Computed values

## NiBr2 (0001) (R-3m) on top of WSe2 (0001) (P6_3/mmc)
r2SCAN+rVV10 results
ideal work of separation: 0.250 J/m²
shortest film–substrate distance: 3.61 Å
interface dipole (ID): 0.134 eV

## TaHf3S7Se (P3m1, no. 156), neutral V_Hf (site 3 of 3), 36-atom supercell, referenced to the pure elements
r2SCAN-L results
remark: doubtful: it includes the strain energy of another functional's geometry
formation enthalpy: 7.22 eV

## C4H4N2S2 (P21/c)
r2SCAN+rVV10 results
stiffness coefficient c11: 14.6 GPa
stiffness coefficient c12: 9.1 GPa
stiffness coefficient c13: 16.1 GPa
stiffness coefficient c22: 24.4 GPa
stiffness coefficient c23: 7.5 GPa
stiffness coefficient c33: 30.1 GPa

## AlSeCl7 (P1, no. 1)
r2SCAN + spin-orbit coupling results
Eg (r2SCAN+SOC): 3.10 eV